Calculated properties

When TlBiP2S6 in P21 is calculated with r²SCAN+rVV10, the net moment is 0.00 μB/formula unit. When SnSiCrO$_{6}$ in R3 is calculated with rev-vdW-DF2 (remark: another spin order may be lower), the magnetic moment is 2.00 μB/formula unit.